| compound | symmetry | system | theory | remark | result |
|---|---|---|---|---|---|
| SnNiLa | C2/m, no. 12 | - | DFT-r2SCAN | - | La 5d PDOS at E_F (states/eV/La atom) 0.87; La 4f PDOS at E_F (states/eV/La atom) 0.092; Ni 3d PDOS at E_F (states/eV/Ni atom) 0.50; Sn 5s PDOS at E_F (states/eV/Sn atom) 0.029; Sn 5p PDOS at E_F (states/eV/Sn atom) 0.42 |
| PrBaKTeS2 | Cmcm, no. 63 | - | r2SCAN+rVV10 | - | density 4.40 g/cc; energy above the lowest-energy combination of other phases 162 meV/atom |
| IrRhZrY | P4mm, no. 99 | - | DFT-r2SCAN | - | imaginary part of the interband dielectric function at 3 eV 11; imaginary part of the interband dielectric function at 5 eV 12 |
| LiH | Fm-3m | Na on Li's site, in the growth that favours it most | r2SCAN with HSE06 band edges | - | formation energy E_f of the defect with charge +2 for a Fermi level at the top of the valence band -1.34 eV; formation energy E_f of the defect with charge 0 for a Fermi level at the top of the valence band 0.58 eV |
| CrAgF5 | C2/m, no. 12 | - | r2SCAN+U | - | pressure derivative of the band gap 3.4 meV/GPa; calculated bandgap volume deformation potential α_V -0.24 eV; calculated direct band gap deformation potential ∂E_g,dir/∂ln V -0.29 eV; logarithmic volume derivative of the magnetic moment 0.08; bulk modulus (K) 71.1 GPa |
| SnInPd6 | Fm-3m, no. 225 | - | DFT-PBEsol | - | lowest zone-centre optic mode frequency (negative when imaginary) 49.85 cm⁻¹; e-ph coupling constant 0.279; electron MFP at 300 K 8.161 nm |
| VTaTiO6 | P4_2nm, no. 102 | - | r2SCAN+U | - | pressure derivative of the band gap -7.9 meV/GPa; calculated bandgap volume deformation potential α_V 1.83 eV; calculated direct band gap deformation potential ∂E_g,dir/∂ln V 1.75 eV; logarithmic volume derivative of the magnetic moment 0.23; bulk modulus (K) 233 GPa |
| W2HoLiO8 | P2/c, no. 13 | - | DFT-r2SCAN | - | density 7.66 g/cc; energy above the lowest-energy combination of other phases -19 meV/atom |
| Ag4IrMg5 | P4/mmm, no. 123 | - | DFT-r2SCAN | - | Ir 5d PDOS at E_F (states/eV/Ir atom) 0.31; Ag 4d PDOS at E_F (states/eV/Ag atom) 0.030 |
| 50.3PbO·29.9GeO2·12.6Bi2O3·7.2Nb2O5 glass | - | - | r2SCAN+rVV10 | a learned potential made the glass; this method failed its lab check; its conductivities tend to be low | Allen–Feldman thermal conductivity κ_AF at T = 600 K 0.465 W/m·K |
| LuCsS2 | R-3m, no. 166 | calculated at 600 K | r2SCAN+rVV10 | - | Λ_median of heat-carrying phonons 13 nm; median speed of heat-carrying phonons 2.0 km/s; κ-weighted median phonon relaxation time 6.0 ps |
| SnAg2GeBr6 | R3, no. 146 | - | r2SCAN+rVV10 | - | mean Ag Bader volume 20.7 Å³; mean Sn Bader volume 25.0 Å³; mean Ge Bader volume 19.4 Å³; mean Br Bader volume 35.5 Å³ |
| Pu2ClF4 | R-3m, no. 166 | - | r2SCAN+U | - | chlorine electric field gradient (V_zz) 0.65 ×10²¹ V/m²; η of the EFG at Cl 0.23; absolute value of the nuclear quadrupole coupling constant of chlorine 1.28 MHz; highest pure quadrupole resonance frequency of chlorine 0.646 MHz |
| SnHgAg2Te3S | Cm, no. 8 | - | r2SCAN + SOC | The undoped crystal's own electrons and holes change the coefficient by 10 μV/K or more up to 10¹⁸ per cm³ at 300 K, up to 10¹⁹ at 600 K and up to 10²⁰ at 900 K, and the second set's often at heavier doping and lower temperature too. Those values, of which some even have their sign reversed, hang on the gap, and on giving electrons and holes the same relaxation time. r2SCAN usually makes a gap too narrow. HSE06 gives these bands a gap of 0.43 eV | Seebeck coefficient S of the undoped material at 300 K -141 μV K⁻¹; Seebeck coefficient S of the undoped material at 600 K -117 μV K⁻¹; Seebeck coefficient S of the undoped material at 900 K -102 μV K⁻¹ |
| LuCrO4 | I41/amd | (110) surface, 9.9 Å film | DFT-r2SCAN | - | mean NN distance 1.774 Å; geometric slab thickness excluding atomic radii 9.418 Å; minimum interatomic distance 1.653 Å |
| In7MnAg8Te12Se3I | P1, no. 1 | - | r2SCAN+rVV10 | - | K_0 42 GPa |
| MoScC2 | P6_3/mmc, no. 194 | - | DFT-r2SCAN | - | formation enthalpy -0.46 eV per atom |
| Sc2HOS | P3m1, no. 156 | - | DFT-r2SCAN | - | density 3.50 g/cc; energy above the lowest-energy combination of other phases 76 meV/atom |
| Ga2SiSe | Pna2_1, no. 33 | - | r2SCAN+rVV10 | - | density 4.47 g/cc; energy above the lowest-energy combination of other phases 54 meV/atom; cohesive energy (E_coh) 3.68 eV per atom |
| Bi4Pd15Y | P4/mmm, no. 123 | - | DFT-r2SCAN | - | atomic volume 17.2 Å^3/atom |
| Ir2BaBAs | I4mm, no. 107 | under +1.8% shear between [110] and [001] | DFT-r2SCAN | - | DOS within ~0.2 eV of E_F 0.274 states/eV per atom; elastic strain energy 0.786 meV/atom; shearing stress (τ) 0.715 GPa |
| Na3Li3MnCl8 | R-3m | - | r2SCAN+U | - | energy above the convex hull 9 meV/atom; density 2.30 g/cc |
| AgBS2 | R3c, no. 161 | silicon dopant on a boron site | r2SCAN with HSE06 band edges | - | emission FWHM at 300 K for hole capture in charge state 0 0.53 eV |
| InCu3Te4 | P3m1, no. 156 | (01-11)-oriented surface | DFT-r2SCAN | perhaps lowered by a distortion | surface energy γ 0.20 J/m2 |
| Zr4SrSe8 | R-3m, no. 166 | (01-12)-oriented surface, top layer 2 Se, then 2 Zr and, on the other side, top layer 2 Se, then SrZr2 | r2SCAN+rVV10 | - | γ_avg 0.57 J/m2; mean tensile surface stress averaged over in-plane directions 0.4 N/m |
| CsRa2Cr2F11 | I4/mmm | - | r2SCAN+U | - | Cr spin moment magnitude (with SOC) 2.40 μB |
| BaAuO2 | C2/m | - | DFT-r2SCAN | - | elastic constant C44 17.4 GPa; elastic constant C55 34.4 GPa; elastic constant C66 24.0 GPa; elastic constant C15 0.1 GPa; elastic constant C25 0.4 GPa; elastic constant C35 1.1 GPa |
| Ga16Rh7Ti6 | Fm-3m, no. 225 | - | DFT-r2SCAN | - | volume-normalized absorption cross section of a small nanosphere in water (400–700 nm) 18 μm²/μm³; volume-normalized absorption cross section of a small nanosphere in water (700–1350 nm) 4.4 μm²/μm³ |
| GaAuV | P4/nmm, no. 129 | - | DFT-r2SCAN | - | imaginary part of the interband dielectric function at 0.5 eV 38; imaginary part of the interband dielectric function at 0.75 eV 23; imaginary part of the interband dielectric function at 1 eV 18; imaginary part of the interband dielectric function at 1.25 eV 21; imaginary part of the interband dielectric function at 1.5 eV 30; imaginary part of the interband dielectric function at 2 eV 25 |
| V2FeNi9 | P4/mmm | - | DFT-r2SCAN | - | V 3d PDOS at E_F (states/eV/V atom) 1.70; Fe 3d PDOS at E_F (states/eV/Fe atom) 0.40; Ni 3d PDOS at E_F (states/eV/Ni atom) 0.41 |
| CrGaO3 | R-3, no. 148 | neutral vacancy on the oxygen sublattice | r2SCAN+U | - | vacancy-induced change in total magnetic moment 0.00 μB |
| AlGa4ScSb6 | P3m1, no. 156 | - | PET-OMAD-S (machine-learned potential) | - | formation enthalpy -0.15 eV per atom |